Calculated properties

According to DFT (r2SCAN), Mn1 Mo1 P1 (Pnma) has a states at the Fermi level of 0.45 per eV per atom.
According to r2SCAN+SOC, VRh2 (Pnma) has a density of states within about 0.4 eV of the Fermi level of 0.867 states/eV per atom.